Simulation summary

Crystal & Symmetry & Theory & Result \\
\hline
Cs2RbCdH5 & I4/mcm & r²SCAN & cell volume 862.6 Å³; number of formula units Z 4 \\
Sr2IrZn3Ga4 & P-4m2 & r²SCAN & volume of the conventional unit cell 197.8 Å³; number of atoms in the cell 10; volume per atom 19.78 Å³ \\
Sr2Mg3CdIn2Sn2 & C2 & PET-OMAD-S (machine-learned potential) & unit cell volume 540.3 Å³; number of atoms in the cell 20; volume per atom 27.02 Å³ \\
HfSi2N4 & I-42d & LDA & unit cell volume 282.9 Å³; number of atoms in the cell 28; volume per atom 10.10 Å³ \\